Simulation summary

crystal, space group, functional, remark, result
AgAuK2Te2, C2/m, LDA, -, unit cell volume 392.6 Å³; number of formula units Z 2
BiAg3Se4, C2/m, r²SCAN, -, unit cell volume (16 atoms) 372.3 Å³; volume per atom 23.27 Å³
AlNaPoTe, Ima2, r²SCAN+D3(BJ)-ATM, -, volume of the unit cell (Z = 4) 477.0 Å³
AuPdCa2, P4/mmm, r²SCAN, -, unit cell volume (4 atoms) 90.24 Å³; volume per atom 22.56 Å³
Ag3Zn4, I4/mmm, r²SCAN, -, unit cell volume 214.5 Å³; number of formula units Z 2; volume per atom 15.32 Å³
GaInYN3, Imm2, PBE, -, unit-cell volume (12 atoms) 151.7 Å³
AlGa6As6Sb, R3m, r²SCAN, -, unit cell volume (hexagonal axes) 992.9 Å³; number of atoms in the cell 42
Y4Sb3Te, Pmm2, PBEsol, -, unit cell volume 235.2 Å³; number of atoms in the cell 8
Sc2La2Si2B, I4/mmm, r²SCAN, -, cell volume (Z = 2) 332.8 Å³
HfGaInMgO6, R3, MACE-MPA-0 (machine-learned potential), -, "unit cell volume (hexagonal axes, 30 atoms) 348.5 Å³"
Ag2BaGeSeS3, Cm, PBEsol, -, unit cell volume 376.1 Å³; number of formula units Z 2
LiAg9, P4/mmm, PBEsol, -, cell volume (10 atoms) 164.1 Å³
calcite-type gallium orthoborate, R-3c, r²SCAN, -, "unit cell volume (hexagonal axes, 30 atoms) 258.4 Å³"
TiZr2N, Immm, r²SCAN, -, volume of the unit cell (Z = 2) 135.4 Å³
ScSiS3, R-3, r²SCAN, -, "volume of the unit cell (hexagonal axes, Z = 6) 664.8 Å³"
W4K3O12, Im-3m, PBEsol, -, unit cell volume (Z = 2) 469.5 Å³
BeOs3Y2, R-3m, PBEsol, -, volume of the unit cell (hexagonal axes) 299.9 Å³; number of formula units Z 3; volume per atom 16.66 Å³
mercury(II) sulfide (HgS), Pmn21, CHGNet 0.3.0 (machine-learned potential), -, unit cell volume 320.5 Å³; number of formula units Z 6
Ta2O5, I4/mmm, PBEsol, -, unit cell volume (14 atoms) 264.5 Å³
W24HfO50, P1, r²SCAN+U, -, volume of the unit cell (Z = 1) 829.5 Å³; volume per atom 11.06 Å³
ferric telluride (Fe2Te3), C2/m, r²SCAN+rVV10, -, unit-cell volume (Z = 4) 462.8 Å³
InCuTm2, Fm-3m, r²SCAN, -, unit cell volume 364.0 Å³; number of atoms in the cell 16
Nb2CuTl3Se12, P21/c, HSE06+D3, D3 may have made this false, cell volume V (72 atoms) 1875 Å³
Hg2Zn2STe3, R3m, SevenNet-l3i5 (machine-learned potential), -, conventional cell volume (hexagonal axes) 733.1 Å³; number of atoms in the cell 24